Calculated properties

MgZn3Se4 (I-42m), Mg vacancy
functional: r2SCAN with HSE06 band edges
remark: further charges may be stable
free-to-bound emission linewidth at 300 K (electron capture in charge state -1): 0.36 eV

Y3BiAs (Pnma, orthorhombic)
functional: r2SCAN+rVV10
resistivity × MFP, worst axis: 82.4 ×10⁻¹⁶ Ω m²

BaSn2O3 (Imma, orthorhombic)
functional: HSE06 + spin-orbit coupling
intrinsic Seebeck coefficient at 600 K: -157 μV/K
intrinsic Seebeck coefficient at 900 K: -104 μV/K

CaScS2F (P4/nmm), (100) surface, ending in CaScS2F over CaScS2F, from the bulk band edges
functional: r²SCAN
surface electron affinity χ: 5.96 eV

VNi2Ru (P4/mmm)
functional: r²SCAN
unscreened Drude ħω_p: 3.99 eV
smallest principal value of unscreened ħω_p: 3.40 eV
lowest plasmon energy ħω_pl: 9.27 eV
localized surface plasmon resonance quality factor −ε_1/ε_2 at 633 nm: 0.17
solar absorptance at zero transmittance: 31 %
VLT (10 nm film): 9 %

Na5CuO2S (P4/mmm, tetragonal)
functional: r²SCAN
E above hull: 0.0 meV/atom
cohesive energy: 3.26 eV per atom
calculated density: 2.44 g cm⁻³

HfPd5Si (P4/mmm, tetragonal)
functional: r²SCAN
unscreened Drude ħω_p: 3.01 eV
smallest principal value of unscreened ħω_p: 2.88 eV
solar absorptance at zero transmittance: 45 %
VLT (10 nm film): 13 %
hyperbolic window width: 0.00 eV
absorptive part ε_2 of the interband dielectric function averaged from 800 to 2500 nm: 19

rhombohedral barium titanate (11-20) with a cubic zirconium carbide (100) overlayer
functional: r2SCAN+rVV10
remark: this method failed a lab check: work of separation
interface separation energy: 1.12 J m⁻²

TbCoSi3 (I4mm, tetragonal), electrons as charge carriers
functional: r2SCAN + spin-orbit coupling
remark: The undoped crystal's own electrons and holes change the coefficient by 10 μV/K or more up to 10²¹ per cm³ at 300 K, up to 10²¹ at 600 K and up to 10²¹ at 900 K, and the second set's often at heavier doping and lower temperature too. Those values, of which some even have their sign reversed, hang on the overlap, and on giving electrons and holes the same relaxation time
Seebeck coefficient (1e+18 cm⁻³ doping, 300 K): 1 μV/K
Seebeck coefficient (1e+19 cm⁻³ doping, 300 K): 1 μV/K
Seebeck coefficient (1e+20 cm⁻³ doping, 300 K): 1 μV/K
Seebeck coefficient (1e+21 cm⁻³ doping, 300 K): -1 μV/K

Li2(OH)I (Pnma, orthorhombic)
functional: HSE06
computed band gap: 5.53 eV

ScGaAl2N4 (P1, triclinic)
functional: HSE06
volume per atom: 11.6 Å^3/atom

monoclinic GeAs (C2/m), (20-1) surface
functional: r2SCAN+rVV10
surface energy σ: 0.17 J m⁻²

HfTaV2Ge2 (P4mm, tetragonal)
functional: r²SCAN
closest V–Ge contact distance: 2.57 Å
d_NN(V–V): 2.57 Å
closest Ta–Ge contact distance: 2.68 Å
closest Hf–Ge contact distance: 2.69 Å

Zn2Mo3O8 (P63mc, hexagonal)
functional: r2SCAN+D4
ΔE_f: -2.04 eV per atom

C4H4CuIN2S (P-1)
functional: r2SCAN+rVV10 shifted to the HSE06 gap
589 nm refractive index along an indicatrix axis inclined at 32° to a: 2.15
589 nm refractive index along an indicatrix axis inclined at 58° to a: 2.38
index of refraction at 589 nm for light polarized 6° from the c-axis: 2.55

Ti3Cr2N5 (Immm, orthorhombic), (001)-oriented surface, 21.9 Å film
functional: PBEsol+DMFT
max. long-lived d moment (PM state): 2.273 Bohr magnetons
maximum equal-time d-shell moment: 2.691 Bohr magnetons